First-principles data

| Formula | Symmetry | Functional | Result |
|---|---|---|---|
| BiSbSeTe2 | P21/m | PBE+D3(BJ) | unit cell volume (Z = 2) 309.8 Å³ |
| W$_5$ReSi$_{12}$ | Cmme, orthorhombic | DFT-r2SCAN | unit-cell volume (Z = 4) 961.2 Å³ |
| HfNbCN | P3m1 | DFT-r2SCAN | unit-cell volume (4 atoms) 45.81 Å³ |
| KSr$_4$ | R$\bar{3}$m, rhombohedral | PET-OMAD-S (machine-learned potential) | unit cell volume (hexagonal axes, Z = 3) 815.4 Å³ |
| Ca$_2$LaPt$_2$PdCd$_3$ | Amm2, orthorhombic | optPBE-vdW | unit cell volume (Z = 2) 422.0 Å³; volume per atom 23.44 Å³ |
| MnCo2P2 | I4/mmm | DFT-r2SCAN | unit cell volume 122.9 Å³; number of atoms in the cell 10 |
| silica | Fd$\bar{3}$m, cubic | DFT-PBEsol | cell volume 411.2 Å³; number of formula units Z 8 |
| ScGa2AlO6 | P-6m2 | DFT-PBEsol | unit cell volume 105.7 Å³; number of formula units Z 1; volume per atom 10.57 Å³ |